Calculated properties

We ran DFT (r2SCAN) on Pd2PtSb (F-43m, cubic) and found that its states at the Fermi level per eV per atom of its element (Pd 4d) is 0.33, its states at the Fermi level per eV per atom of its element (Pt 5d) is 0.42, its states at the Fermi level per eV per atom of its element (Sb 5s) is 0.20 and its states at the Fermi level per eV per atom of its element (Sb 5p) is 0.41.
When anatase HfO2 is calculated with DFT (r2SCAN), the rms displacement along one axis at 0 K (Hf) is 0.027 Å and the rms displacement along one axis at 0 K (O) is 0.056 Å.
We ran r2SCAN+rVV10 shifted to the HSE06 gap on As2K4PdS8 (P-1, triclinic) and found that its refractive index at long wavelengths is 2.14, its electronic permittivity is 4.58, its refractive index at 589 nm is 2.25, its birefringence at long wavelengths is 0.210, its birefringence at 589 nm is 0.260 and its onset of direct absorption at 1 per μm is 2.96 eV.
We ran hybrid DFT (HSE06) on CoIrLa2O6 (P2_1/c, monoclinic) and found that its sizes of the largest moments within atomic spheres (Co) is 2.62 μB, its sizes of the largest moments within atomic spheres (Ir) is 0.53 μB and its sizes of the largest moments within atomic spheres (O) is 0.12 μB.
We ran HSE06 + SOC on BiCaO3 (R3, rhombohedral) and found that its undoped Seebeck coefficient (a, 900 K) is -517 μV/K and its undoped Seebeck coefficient (c, 900 K) is -174 μV/K.
We ran r2SCAN with HSE06 band edges on a manganese substitutional on aluminum in grossular (Al2Ca3O12Si3) and found that its unpaired electrons (charge +1) is 3, its unpaired electrons (charge 0) is 4 and its unpaired electrons (charge -1) is 5.
When C12H24Br2CaN6O7 (C2, monoclinic) is calculated with r2SCAN+rVV10 and r2SCAN (remark: signs depend on the cell's orientation), the piezoelectric stress coefficient (e14) is 0.02 C/m², the piezoelectric stress coefficient (e16) is 0.01 C/m², the piezoelectric stress coefficient (e21) is 0.13 C/m², the piezoelectric stress coefficient (e22) is 0.15 C/m², the piezoelectric stress coefficient (e23) is -0.10 C/m² and the piezoelectric stress coefficient (e25) is -0.07 C/m².
When 121Sb Mössbauer spectroscopy of BaGa2Sb2 (R-3m, rhombohedral) is calculated with r2SCAN+rVV10, the isomer shift against InSb (Sb) is 0.71 mm/s, the quadrupole coupling (Sb) is 7.13 mm/s, the field gradient Vzz (Sb) is -16.3 ×10²¹ V/m² and the field gradient's asymmetry (Sb) is 0.00.
When Fd-3m YPt2(110) on Im-3m K(110) is calculated with r2SCAN+rVV10, the work of separation is 1.21 J/m², the shortest distance across is 3.33 Å and the contact potential is 2.14 eV.
When Se8V7 (P-3m1, trigonal) is calculated with r2SCAN+D4, the formation energy is -1.04 eV/atom.
We ran r2SCAN+D3(BJ)-ATM on AsBa2Br2SbSr2 (P2/m, monoclinic) and found that its formation energy is -1.86 eV/atom.
When BLaMn2Si2 (P4/mmm, tetragonal) is calculated with DFT (r2SCAN), the field gradient Vzz (La) is -8.83 ×10²¹ V/m², the field gradient's asymmetry (La) is 0.00, the quadrupole coupling size (La) is 44.0 MHz, the highest NQR line (La) is 9.43 MHz, the field gradient Vzz (Mn) is -7.36 ×10²¹ V/m² and the field gradient's asymmetry (Mn) is 0.21.
When Nb2VFe3 (P63/mmc) is calculated with DFT (r2SCAN), the mean Bader basin volume (Nb) is 15.5 Å³, the mean Bader basin volume (V) is 11.5 Å³ and the mean Bader basin volume (Fe) is 13.7 Å³.
When Cs2Fe2I7Te (P1, triclinic) (distant pair) is calculated with PBEsol+U (remark: not the ground state), the net spin moment of the cell is 18 μB and the largest spin moment on one atom is 3.860 μB.
When InRh2Sn (I4/mmm, tetragonal) is calculated with DFT (r2SCAN), the formation energy is -0.42 eV/atom.
We ran the Bethe-Salpeter equation (on r2SCAN's bands) on Be3N2 (Ia-3, cubic) and found that its binding energy of the lowest singlet exciton by the Bethe-Salpeter equation is 0.222 eV, its height of the lowest singlet exciton above the lowest triplet is 5.8 meV and its separation of the lowest singlet from the first that isn't dark is 222 meV.